Calculated properties

| formula | space group | functional | result |
|---|---|---|---|
| Hf4ZrFe5 | P4/mmm | DFT-LDA | volume of the conventional unit cell 144.9 Å³; number of formula units Z 1 |
| triclinic Ca2ScRuO6 | P1, No. 1 | r2SCAN meta-GGA | volume of the conventional unit cell 238.6 Å³; number of atoms in the cell 20 |